Computed values

* CuNd2KS4 (Cmcm, #63): r2SCANh cell volume V 790.4 Å³, number of formula units Z 4
* AgAl (R-3m, #166): GGA-PBE cell volume V (hexagonal axes, 6 atoms) 101.8 Å³
* Cu2CdO4 (P2/c): r2SCAN+U cell volume V (14 atoms) 171.6 Å³
* Ge4S3Te (Amm2): PET-MAD-S 1.6 (machine-learned potential) cell volume V 362.2 Å³, number of formula units Z 2
* K2NiF4-type SnSr2O4 (I4/mmm, #139): HSE06 cell volume V 207.9 Å³, number of atoms in the cell 14
* Zn2Ni2Co2ZrHf (P-4m2, #115): r²SCAN cell volume V (8 atoms) 108.0 Å³
* Ag2BaO2 (I4_1/amd, #141): r²SCAN cell volume V 370.8 Å³, number of atoms in the cell 20
* AlTa4 (I4/m, #87): HISS cell volume V (10 atoms) 177.8 Å³
* Tl3InSn3S8 (R-3m): r2SCAN+rVV10 cell volume V (hexagonal axes) 1129 Å³, number of formula units Z 3, volume per atom 25.08 Å³
* Mg2Zn3O5 (R3m): LDA cell volume V (hexagonal axes) 345.1 Å³, number of formula units Z 3, volume per atom 11.50 Å³
* SnCaF6 (Fm-3m, #225): r²SCAN cell volume V (32 atoms) 602.3 Å³
* elpasolite ScNaCs2F6 (Fm-3m, #225): HSE06 cell volume V (Z = 4) 706.8 Å³, volume per atom 17.67 Å³
* ReW5KAsTe7 (P1, #1): r²SCAN cell volume V (15 atoms) 386.8 Å³, volume per atom 25.79 Å³
* V72LiGe23N24 (Fmm2, #42): r²SCAN cell volume V (480 atoms) 5650 Å³
* Pt2PdRb2Te4 (Fmmm, #69): r2SCAN+rVV10 cell volume V (36 atoms) 1125 Å³
* Os3FeGd2 (R-3m, #166): r²SCAN cell volume V (hexagonal axes, 18 atoms) 319.7 Å³, volume per atom 17.76 Å³
* ZnSnMgSe3 (P3m1, #156): rMS-RPBEl cell volume V 135.0 Å³, number of formula units Z 1
* V3ScKO5 (Pm, #6): HSE06 cell volume V (20 atoms) 227.8 Å³
* Am2BaFr2O7 (I4/mmm, #139): r²SCAN cell volume V (Z = 2) 459.8 Å³
* RhIrMoW (Pmmm, #47): r2SCAN+SOC cell volume V (Z = 1) 58.74 Å³
* In2TlCs3 (C2/m, #12): GGA-PBE cell volume V (24 atoms) 1220 Å³, volume per atom 50.85 Å³
* NaTaSe2 (P63/mmc): HSE06 cell volume V 160.4 Å³, number of formula units Z 2
* Zr7AgS14 (P-3, #147): r2SCAN+rVV10 cell volume V (22 atoms) 499.4 Å³
* MoAs2 (Pa-3, #205): PET-OMat-S (machine-learned potential) cell volume V (Z = 4) 250.1 Å³, volume per atom 20.84 Å³
* RbN2 (I4/mmm, #139): GGA-PBE cell volume V 133.9 Å³, number of formula units Z 2
* Sn2La6ON (Fm-3m, #225): WC cell volume V (40 atoms) 1016 Å³
* Zn2CdSSe2 (Cm, #8): GGA-PBE cell volume V (Z = 2) 289.7 Å³
* Fe7Hf2 (C2/m, #12): PET-OMat-S (machine-learned potential) cell volume V 238.6 Å³, number of formula units Z 2
* Pt3Ba4O9 (P1, #1): r2SCAN0 cell volume V (48 atoms) 750.2 Å³
* MoMg3N4 (P2_1/m, #11): r²SCAN cell volume V (Z = 2) 195.7 Å³, volume per atom 12.23 Å³
* LiNaCl2 (I-42d, #122): r²SCAN cell volume V (16 atoms) 389.3 Å³, volume per atom 24.33 Å³
* Co2Sr2Cs2O7 (P-31m, #162): r2SCAN+U cell volume V 225.6 Å³, number of formula units Z 1